We ran r2SCAN+rVV10 on Sc2GeSb in R-3m and found that its cell volume V (hexagonal axes) is 274.4 Å³, its number of formula units Z is 3 and its volume per atom is 22.87 Å³.